{"formula": "Y3AgPd2Si2Ge", "sg": "Amm2", "xc": "DFT-PBEsol", "conventional cell volume (Z = 2) [Å³]": 337.3, "volume per atom [Å³]": 18.74}
{"formula": "SnAlPd₂", "sg": "P2₁/c", "xc": "DFT-HSE06", "conventional cell volume [Å³]": 276.3, "number of formula units Z": 4}
{"formula": "WNb₄", "sg": "P1̄", "xc": "HSE12s", "conventional cell volume (Z = 1) [Å³]": 86.69}
{"formula": "TiSnBa₂O₆", "sg": "P4mm", "xc": "DFT-PBE", "conventional cell volume [Å³]": 139.1, "number of formula units Z": 1, "volume per atom [Å³]": 13.91}
{"formula": "MoTaS₂Se₂", "sg": "Pm", "xc": "PBE+D3(BJ)", "conventional cell volume (Z = 1) [Å³]": 113.9}
{"formula": "TaTi₂ZrGe₂", "sg": "P4mm", "xc": "AM05", "conventional cell volume [Å³]": 99.66, "number of formula units Z": 1}
{"formula": "AlCe₃", "sg": "Pm3̄m", "xc": "DFT (LDA)", "conventional cell volume (4 atoms) [Å³]": 92.01}
{"formula": "SnHfCuO₅", "sg": "Cc", "xc": "r2SCAN+rVV10", "conventional cell volume [Å³]": 376.6, "number of formula units Z": 4}
{"formula": "Ga₂BaSi₂", "sg": "Cmcm", "xc": "MACE-MPA-0 (machine-learned potential)", "conventional cell volume [Å³]": 463.2, "number of formula units Z": 4, "volume per atom [Å³]": 23.16}
{"formula": "L12 NiAu₃", "sg": "Pm3̄m", "xc": "DFT-PBEsol", "conventional cell volume [Å³]": 62.61, "number of atoms in the cell": 4}
{"formula": "BiPt₂Y₂Sb", "sg": "R3m", "xc": "PET-OMat-S (machine-learned potential)", "conventional cell volume (hexagonal axes, 18 atoms) [Å³]": 446.8, "volume per atom [Å³]": 24.82}
{"formula": "Er2TeS2", "sg": "Pnma", "xc": "r2SCAN+rVV10", "conventional cell volume (Z = 4) [Å³]": 466.2}
{"formula": "GaY₆As₂Se₃", "sg": "C2/m", "xc": "DFT-r2SCAN", "conventional cell volume [Å³]": 591.8, "number of formula units Z": 2}
{"formula": "CoB", "sg": "Cmcm", "xc": "DFT-r2SCAN", "conventional cell volume (Z = 4) [Å³]": 60.99}
{"formula": "LaSe₂", "sg": "P2₁/c", "xc": "PET-OMat-S (machine-learned potential)", "conventional cell volume (12 atoms) [Å³]": 316.0}
{"formula": "B8P7N", "sg": "P3m1", "xc": "PET-OMAD-S (machine-learned potential)", "conventional cell volume [Å³]": 172.4, "number of formula units Z": 1, "volume per atom [Å³]": 10.78}
{"formula": "K₄GeP₄S₁₂", "sg": "C2/c", "xc": "DFT-r2SCAN", "conventional cell volume [Å³]": 2248, "number of atoms in the cell": 84, "volume per atom [Å³]": 26.76}
{"formula": "In₃AgSr₃", "sg": "C2/m", "xc": "DFT-r2SCAN", "conventional cell volume (28 atoms) [Å³]": 903.0}
{"formula": "AlGa₃PAs₃", "sg": "Pmm2", "xc": "DFT-PBEsol", "conventional cell volume (8 atoms) [Å³]": 176.4}
{"formula": "ZnNaCO₃F", "sg": "P6̄m2", "xc": "MACE-MPA-0+D3(BJ) (machine-learned potential)", "conventional cell volume (7 atoms) [Å³]": 82.26}
{"formula": "Be₈Ge₈BiAs₃P₁₂", "sg": "C2", "xc": "r2SCANh", "conventional cell volume [Å³]": 1173, "number of atoms in the cell": 64}
{"formula": "Ga₃Sr", "sg": "R3̄m", "xc": "BEEF-vdW", "conventional cell volume (hexagonal axes) [Å³]": 297.3, "number of formula units Z": 3}
{"formula": "Cd₃MgO₄", "sg": "P4̄m2", "xc": "DFT (LDA)", "conventional cell volume [Å³]": 114.9, "number of formula units Z": 1}
{"formula": "GaSb-I", "xc": "DFT-PBEsol", "conventional cell volume [Å³]": 228.6, "number of atoms in the cell": 8, "volume per atom [Å³]": 28.57}